DFT results

r²SCAN run on Li2CaHfF8 (I-4) finished: volume of the conventional unit cell = 271.9 Å³, number of formula units Z = 2, volume per atom = 11.33 Å³
r²SCAN run on LiAlH₄ (No. 20) finished: conventional cell volume (Z = 4) = 328.6 Å³
PET-OMAD-S (machine-learned potential) run on K₄ZnBiAs (No. 160) finished: unit cell volume (hexagonal axes, 21 atoms) = 829.0 Å³, volume per atom = 39.48 Å³
r²SCAN run on CaAg₂Al₅ (No. 71) finished: cell volume (16 atoms) = 305.6 Å³